| Compound | Symmetry | Method | Shortest Si–neighbor distance in the first coordination shell [Å] | Distance from Si to its farthest first-shell neighbor [Å] |
|---|---|---|---|---|
| monoclinic RbSiH2 | C2 | DFT (r2SCAN) | 1.536 | 1.543 |